orthorhombic Sr3BaSi2 in Pmc21; HSE06 + SOC; Seebeck coefficient S_a of the undoped material at 600 K: -123 uV/K; Seebeck coefficient S_a of the undoped material at 900 K: -186 uV/K; intrinsic Seebeck coefficient along the b axis at 300 K: -582 uV/K; intrinsic Seebeck coefficient along the b axis at 600 K: -387 uV/K; intrinsic Seebeck coefficient along the b axis at 900 K: -305 uV/K